At the r²SCAN level, tetragonal CaGa₅ [I4/mmm, tetragonal] shows a colour CIELAB (L*) of 82, a colour CIELAB (a*) of 0.00, a colour CIELAB (b*) of 0.00 and a colour CIELAB (C*) of 0.00.
According to r2SCAN+rVV10, GaSnSe3 [Cmc21] has a colour CIELAB (L*) of 64, a colour CIELAB (a*) of 4, a colour CIELAB (b*) of 1 and a colour CIELAB (C*) of 4.
According to r²SCAN, LaRuIn4 [Pmma] has a colour CIELAB (L*) of 78, a colour CIELAB (a*) of 2, a colour CIELAB (b*) of 2 and a colour CIELAB (C*) of 3.
At the r²SCAN level, orthorhombic UVC₂ [Pnma, orthorhombic] shows a colour CIELAB (L*) of 74, a colour CIELAB (a*) of 0.00, a colour CIELAB (b*) of 0.00 and a colour CIELAB (C*) of 1.
At the r²SCAN level, orthorhombic Mg₈ZnIn₂ [Immm, orthorhombic] shows a colour CIELAB (L*) of 92, a colour CIELAB (a*) of -1, a colour CIELAB (b*) of -2 and a colour CIELAB (C*) of 2.
At the r²SCAN level, orthorhombic Sc₃MoC₃ [Cmcm, orthorhombic] shows a colour CIELAB (L*) of 70, a colour CIELAB (a*) of 3, a colour CIELAB (b*) of 4 and a colour CIELAB (C*) of 5.
At the r²SCAN level, Ti2Ni9Ge [P4/mmm] shows a colour CIELAB (L*) of 83, a colour CIELAB (a*) of 1, a colour CIELAB (b*) of 0.00 and a colour CIELAB (C*) of 1.
At the r²SCAN level, rhombohedral SrSc₂Ir₉ [R3̄m, rhombohedral] shows a colour CIELAB (L*) of 85, a colour CIELAB (a*) of -1, a colour CIELAB (b*) of 3 and a colour CIELAB (C*) of 3.
At the r²SCAN level, trigonal Ba₃LaBi₂O₉ [P3̄m1, trigonal] shows a colour CIELAB (L*) of 49, a colour CIELAB (a*) of -8, a colour CIELAB (b*) of 4 and a colour CIELAB (C*) of 9.
At the r²SCAN level, orthorhombic YMgPt [Pnma, orthorhombic] shows a colour CIELAB (L*) of 82, a colour CIELAB (a*) of -3, a colour CIELAB (b*) of 7 and a colour CIELAB (C*) of 8.
At the r²SCAN level, MgIr2Zn3Ge2 [P3m1] shows a colour CIELAB (L*) of 74, a colour CIELAB (a*) of 2, a colour CIELAB (b*) of -3 and a colour CIELAB (C*) of 4.
At the r²SCAN level, orthorhombic Ba₂Pt₄In₃ [Cmce, orthorhombic] shows a colour CIELAB (L*) of 76, a colour CIELAB (a*) of 2, a colour CIELAB (b*) of 4 and a colour CIELAB (C*) of 4.